First-principles data

At the r2SCAN+rVV10 level, La5YO6Te3 (Imm2, No. 44) shows a total magnetic moment of 0.00 μB/formula unit.

At the r2SCAN level, spinel Lu2CdSe4 shows a magnetic moment per formula unit of 0.00 μB.

According to r2SCAN+rVV10, intermetallic NbW4 (R-3m, No. 166) has a total spin moment of 0.00 μB/formula unit.

At the r2SCAN level, Sc7Ni2Ga (Cmc21) shows a net magnetic moment of 2.67 μB/formula unit.